First-principles data

Free carriers (electrons) in NiO$_6$SrTe [P312] was studied in r2SCAN+U with spin–orbit coupling, where its highest power factor over relaxation time (300 K) equals 13 ×10¹⁰ W/(m K² s), its highest power factor over relaxation time (600 K) equals 23 ×10¹⁰ W/(m K² s) and its highest power factor over relaxation time (900 K) equals 24 ×10¹⁰ W/(m K² s). Free carriers (electrons) in alpha-BaO$_8$P$_2$Sn was studied in r2SCAN with spin–orbit coupling, where its highest power factor over relaxation time (300 K) equals 3.3 ×10¹⁰ W/(m K² s), its highest power factor over relaxation time (600 K) equals 8.8 ×10¹⁰ W/(m K² s) and its highest power factor over relaxation time (900 K) equals 15 ×10¹⁰ W/(m K² s). Free carriers (electrons) in BaBiFSe$_2$ [P4/nmm] was studied in r2SCAN with spin–orbit coupling (remark: The undoped crystal's own electrons and holes change the coefficient by 10 μV/K or more up to 10¹⁹ per cm³ at 600 K and up to 10¹⁹ at 900 K, and the second set's often at heavier doping and lower temperature too. Those values hang on the gap, and on giving electrons and holes the same relaxation time. r2SCAN usually makes a gap too narrow. HSE06 gives these bands a gap of 0.54 eV), where its highest power factor over relaxation time (300 K) equals 13 ×10¹⁰ W/(m K² s), its highest power factor over relaxation time (600 K) equals 25 ×10¹⁰ W/(m K² s) and its highest power factor over relaxation time (900 K) equals 43 ×10¹⁰ W/(m K² s). Free carriers (electrons) in Ag$_3$AsSe$_4$ [I$\bar{4}$2m] was studied in r2SCAN with spin–orbit coupling (remark: The undoped crystal's own electrons and holes change the coefficient by 10 μV/K or more up to 10¹⁸ per cm³ at 300 K, up to 10¹⁹ at 600 K and up to 10²⁰ at 900 K, and the second set's often at heavier doping and lower temperature too. Those values hang on the gap, and on giving electrons and holes the same relaxation time. r2SCAN usually makes a gap too narrow. HSE06 gives these bands a gap of 0.56 eV), where its highest power factor over relaxation time (with a coefficient of at least 100 microvolt per K, 600 K) equals 13 ×10¹⁰ W/(m K² s). Free carriers (electrons) in Ag$_2$BaGeS$_3$Se [P1] was studied in HSE06 with spin–orbit coupling, where its highest power factor over relaxation time (with a coefficient of at least 100 microvolt per K, 300 K) equals 4.2 ×10¹⁰ W/(m K² s). Mobile holes (h⁺) in Ga$_2$S$_3$ [Imm2] was studied in r2SCAN with spin–orbit coupling, where its highest power factor over relaxation time (300 K) equals 11 ×10¹⁰ W/(m K² s), its highest power factor over relaxation time (600 K) equals 29 ×10¹⁰ W/(m K² s) and its highest power factor over relaxation time (900 K) equals 41 ×10¹⁰ W/(m K² s). Free carriers (electrons) in Cu$_3$SSe$_3$Ta [R3m] was studied in r2SCAN with spin–orbit coupling, where its highest power factor over relaxation time (300 K) equals 16 ×10¹⁰ W/(m K² s), its highest power factor over relaxation time (600 K) equals 31 ×10¹⁰ W/(m K² s) and its highest power factor over relaxation time (900 K) equals 36 ×10¹⁰ W/(m K² s). Holes in Pb4ZrTi3O12 [I4mm] was studied in HSE06 with spin–orbit coupling, where its highest power factor over relaxation time (300 K) equals 6.9 ×10¹⁰ W/(m K² s), its highest power factor over relaxation time (600 K) equals 19 ×10¹⁰ W/(m K² s) and its highest power factor over relaxation time (900 K) equals 32 ×10¹⁰ W/(m K² s). Within r2SCAN with spin–orbit coupling, mobile holes (h⁺) in Ca$_2$MgNSb [P4/mmm] (remark: The undoped crystal's own electrons and holes change the coefficient by 10 μV/K or more up to 10¹⁹ per cm³ at 300 K, up to 10¹⁹ at 600 K and up to 10²⁰ at 900 K, and the second set's often at heavier doping and lower temperature too. Those values hang on the gap, and on giving electrons and holes the same relaxation time. r2SCAN usually makes a gap too narrow. HSE06 gives these bands a gap of 0.05 eV) is found to have a highest power factor over relaxation time (with a coefficient of at least 100 microvolt per K, 600 K) of 8.6 ×10¹⁰ W/(m K² s) and a highest power factor over relaxation time (with a coefficient of at least 100 microvolt per K, 900 K) of 15 ×10¹⁰ W/(m K² s). Mobile holes (h⁺) in cubic Ag$_2$O [Pn$\bar{3}$m] was studied in r2SCAN with spin–orbit coupling (remark: The undoped crystal's own electrons and holes change the coefficient by 10 μV/K or more up to 10¹⁹ per cm³ at 300 K, up to 10²⁰ at 600 K and up to 10²⁰ at 900 K, and the second set's often at heavier doping and lower temperature too. Those values, of which some even have their sign reversed, hang on the gap, and on giving electrons and holes the same relaxation time. r2SCAN usually makes a gap too narrow. HSE06 gives these bands a gap of 0.99 eV), where its highest power factor over relaxation time (with a coefficient of at least 100 microvolt per K, 300 K) equals 3.4 ×10¹⁰ W/(m K² s). Mobile holes (h⁺) in CaCdSn [P$\bar{6}$2m] was studied in r2SCAN with spin–orbit coupling (remark: The undoped crystal's own electrons and holes change the coefficient by 10 μV/K or more up to 10²⁰ per cm³ at 300 K, up to 10²⁰ at 600 K and up to 10²⁰ at 900 K, and the second set's often at heavier doping and lower temperature too. Those values, of which some even have their sign reversed, hang on the overlap, and on giving electrons and holes the same relaxation time. r2SCAN can close a real gap. HSE06 gives these bands no gap), where its highest power factor over relaxation time (300 K) equals 2.3 ×10¹⁰ W/(m K² s), its highest power factor over relaxation time (600 K) equals 8.7 ×10¹⁰ W/(m K² s) and its highest power factor over relaxation time (900 K) equals 16 ×10¹⁰ W/(m K² s). Within r2SCAN with spin–orbit coupling, free carriers (electrons) in AgBi$_2$ClSe$_3$ [P2$_1$/m] (remark: The undoped crystal's own electrons and holes change the coefficient by 10 μV/K or more up to 10¹⁸ per cm³ at 600 K and up to 10¹⁹ at 900 K, and the second set's often at heavier doping and lower temperature too. Those values, of which some even have their sign reversed, hang on the gap, and on giving electrons and holes the same relaxation time. r2SCAN usually makes a gap too narrow. HSE06 gives these bands a gap of 0.81 eV) is found to have a highest power factor over relaxation time (with a coefficient of at least 100 microvolt per K, 300 K) of 7.2 ×10¹⁰ W/(m K² s). Within r2SCAN with spin–orbit coupling, free carriers (electrons) in fergusonite LaNbO$_4$ [C2/c] is found to have a highest power factor over relaxation time (300 K) of 17 ×10¹⁰ W/(m K² s), a highest power factor over relaxation time (600 K) of 33 ×10¹⁰ W/(m K² s) and a highest power factor over relaxation time (900 K) of 37 ×10¹⁰ W/(m K² s). Free carriers (electrons) in BaF$_8$Y$_2$ [C2/m] was studied in r2SCAN with spin–orbit coupling, where its highest power factor over relaxation time (300 K) equals 7.9 ×10¹⁰ W/(m K² s), its highest power factor over relaxation time (600 K) equals 18 ×10¹⁰ W/(m K² s) and its highest power factor over relaxation time (900 K) equals 26 ×10¹⁰ W/(m K² s). Holes in Ba3ScTe5 [P63/mcm] was studied in r2SCAN with spin–orbit coupling (remark: The undoped crystal's own electrons and holes change the coefficient by 10 μV/K or more up to 10²⁰ per cm³ at 300 K, up to 10²¹ at 600 K and up to 10²¹ at 900 K, and the second set's often at heavier doping and lower temperature too. Those values, of which some even have their sign reversed, hang on the overlap, and on giving electrons and holes the same relaxation time. r2SCAN can close a real gap. HSE06 gives these bands no gap), where its highest power factor over relaxation time (300 K) equals 0.054 ×10¹⁰ W/(m K² s) and its highest power factor over relaxation time (900 K) equals 0.16 ×10¹⁰ W/(m K² s). Free carriers (electrons) in La$_3$O$_7$Sb [Cmcm] was studied in HSE06 with spin–orbit coupling, where its highest power factor over relaxation time (300 K) equals 3.1 ×10¹⁰ W/(m K² s), its highest power factor over relaxation time (600 K) equals 8.5 ×10¹⁰ W/(m K² s) and its highest power factor over relaxation time (900 K) equals 15 ×10¹⁰ W/(m K² s). Free carriers (electrons) in cubic perovskite BaO$_3$Zr was studied in r2SCAN with spin–orbit coupling, where its highest power factor over relaxation time (300 K) equals 13 ×10¹⁰ W/(m K² s), its highest power factor over relaxation time (600 K) equals 42 ×10¹⁰ W/(m K² s) and its highest power factor over relaxation time (900 K) equals 80 ×10¹⁰ W/(m K² s). Mobile holes (h⁺) in O$_3$Rb$_3$Tl [P2$_1$/c] was studied in HSE06 with spin–orbit coupling (remark: The holes are so heavy that they may hop rather than move in bands, which the calculation assumes), where its highest power factor over relaxation time (300 K) equals 2.4 ×10¹⁰ W/(m K² s), its highest power factor over relaxation time (600 K) equals 2.2 ×10¹⁰ W/(m K² s) and its highest power factor over relaxation time (900 K) equals 2.2 ×10¹⁰ W/(m K² s). Free carriers (electrons) in NaSb [P2$_1$/c] was studied in r2SCAN with spin–orbit coupling (remark: The undoped crystal's own electrons and holes change the coefficient by 10 μV/K or more up to 10¹⁸ per cm³ at 600 K and up to 10¹⁹ at 900 K, and the second set's often at heavier doping and lower temperature too. Those values hang on the gap, and on giving electrons and holes the same relaxation time. r2SCAN usually makes a gap too narrow. HSE06 gives these bands a gap of 0.89 eV), where its highest power factor over relaxation time (300 K) equals 5.0 ×10¹⁰ W/(m K² s), its highest power factor over relaxation time (600 K) equals 16 ×10¹⁰ W/(m K² s) and its highest power factor over relaxation time (900 K) equals 28 ×10¹⁰ W/(m K² s). Within HSE06 with spin–orbit coupling, free carriers (electrons) in AlInSb$_2$ [P$\bar{4}$m2] is found to have a highest power factor over relaxation time (with a coefficient of at least 100 microvolt per K, 300 K) of 6.1 ×10¹⁰ W/(m K² s) and a highest power factor over relaxation time (with a coefficient of at least 100 microvolt per K, 600 K) of 38 ×10¹⁰ W/(m K² s). Within r2SCAN with spin–orbit coupling, free carriers (electrons) in CdMg$_2$O$_3$ [P$\bar{3}$m1] is found to have a highest power factor over relaxation time (300 K) of 2.3 ×10¹⁰ W/(m K² s), a highest power factor over relaxation time (600 K) of 6.3 ×10¹⁰ W/(m K² s) and a highest power factor over relaxation time (900 K) of 11 ×10¹⁰ W/(m K² s). Within HSE06 with spin–orbit coupling, electrons in Sr2Pd3O8 [R-3m] is found to have a highest power factor over relaxation time (300 K) of 22 ×10¹⁰ W/(m K² s), a highest power factor over relaxation time (600 K) of 30 ×10¹⁰ W/(m K² s) and a highest power factor over relaxation time (900 K) of 32 ×10¹⁰ W/(m K² s). Within r2SCAN with spin–orbit coupling, holes in RbCaAs [P4/nmm] is found to have a highest power factor over relaxation time (300 K) of 17 ×10¹⁰ W/(m K² s), a highest power factor over relaxation time (600 K) of 21 ×10¹⁰ W/(m K² s) and a highest power factor over relaxation time (900 K) of 23 ×10¹⁰ W/(m K² s). Free carriers (electrons) in Ni$_3$S$_8$Ta$_2$ [Pbam] was studied in r2SCAN with spin–orbit coupling (remark: The undoped crystal's own electrons and holes change the coefficient by 10 μV/K or more up to 10¹⁸ per cm³ at 600 K and up to 10¹⁹ at 900 K, and the second set's often at heavier doping and lower temperature too. Those values hang on the gap, and on giving electrons and holes the same relaxation time. r2SCAN usually makes a gap too narrow), where its highest power factor over relaxation time (300 K) equals 17 ×10¹⁰ W/(m K² s), its highest power factor over relaxation time (600 K) equals 35 ×10¹⁰ W/(m K² s) and its highest power factor over relaxation time (900 K) equals 46 ×10¹⁰ W/(m K² s). Within HSE06 with spin–orbit coupling, mobile holes (h⁺) in BaNbO$_6$V [P3] is found to have a highest power factor over relaxation time (300 K) of 16 ×10¹⁰ W/(m K² s), a highest power factor over relaxation time (600 K) of 28 ×10¹⁰ W/(m K² s) and a highest power factor over relaxation time (900 K) of 31 ×10¹⁰ W/(m K² s). Mobile holes (h⁺) in palmierite-type Ba$_3$Nb$_2$O$_8$ [R$\bar{3}$m] was studied in HSE06 with spin–orbit coupling, where its highest power factor over relaxation time (300 K) equals 28 ×10¹⁰ W/(m K² s), its highest power factor over relaxation time (600 K) equals 29 ×10¹⁰ W/(m K² s) and its highest power factor over relaxation time (900 K) equals 26 ×10¹⁰ W/(m K² s). Hole carriers in Bi2InS4F [C2/m] was studied in r2SCAN with spin–orbit coupling, where its highest power factor over relaxation time (300 K) equals 23 ×10¹⁰ W/(m K² s), its highest power factor over relaxation time (600 K) equals 48 ×10¹⁰ W/(m K² s) and its highest power factor over relaxation time (900 K) equals 69 ×10¹⁰ W/(m K² s). Within r2SCAN with spin–orbit coupling, free carriers (electrons) in Ba$_2$O$_6$TeZn [Fm$\bar{3}$m] is found to have a highest power factor over relaxation time (300 K) of 2.0 ×10¹⁰ W/(m K² s), a highest power factor over relaxation time (600 K) of 5.6 ×10¹⁰ W/(m K² s) and a highest power factor over relaxation time (900 K) of 10 ×10¹⁰ W/(m K² s). Within r2SCAN with spin–orbit coupling, free carriers (electrons) in As$_2$CaGa$_2$ [R$\bar{3}$m] (remark: The undoped crystal's own electrons and holes change the coefficient by 10 μV/K or more up to 10¹⁸ per cm³ at 300 K, up to 10¹⁹ at 600 K and up to 10¹⁹ at 900 K, and the second set's often at heavier doping and lower temperature too. Those values hang on the gap, and on giving electrons and holes the same relaxation time. r2SCAN usually makes a gap too narrow. HSE06 gives these bands a gap of 0.38 eV) is found to have a highest power factor over relaxation time (300 K) of 16 ×10¹⁰ W/(m K² s), a highest power factor over relaxation time (600 K) of 45 ×10¹⁰ W/(m K² s) and a highest power factor over relaxation time (900 K) of 80 ×10¹⁰ W/(m K² s). Within r2SCAN with spin–orbit coupling, mobile holes (h⁺) in Ga$_2$InN$_3$ [Cmc2$_1$] is found to have a highest power factor over relaxation time (300 K) of 13 ×10¹⁰ W/(m K² s), a highest power factor over relaxation time (600 K) of 36 ×10¹⁰ W/(m K² s) and a highest power factor over relaxation time (900 K) of 60 ×10¹⁰ W/(m K² s). Mobile holes (h⁺) in AlIn$_2$Sb$_3$ [I$\bar{4}$m2] was studied in r2SCAN with spin–orbit coupling (remark: The undoped crystal's own electrons and holes change the coefficient by 10 μV/K or more up to 10¹⁹ per cm³ at 900 K, and the second set's often at heavier doping and lower temperature too. Those values hang on the gap, and on giving electrons and holes the same relaxation time. r2SCAN usually makes a gap too narrow. HSE06 gives these bands a gap of 0.70 eV), where its highest power factor over relaxation time (with a coefficient of at least 100 microvolt per K, 600 K) equals 15 ×10¹⁰ W/(m K² s). Mobile holes (h⁺) in As$_2$Se$_3$ [C2/m] was studied in HSE06 with spin–orbit coupling, where its highest power factor over relaxation time (300 K) equals 25 ×10¹⁰ W/(m K² s), its highest power factor over relaxation time (600 K) equals 42 ×10¹⁰ W/(m K² s) and its highest power factor over relaxation time (900 K) equals 51 ×10¹⁰ W/(m K² s).